First-principles data

| compound | space group | method | quadrupole coupling size (Br) [MHz] | highest NQR line (Br) [MHz] |
|---|---|---|---|---|
| TlSnBrF2 | P2_1/m, no. 11 | r2SCAN+rVV10 | 40.7 | 20.4 |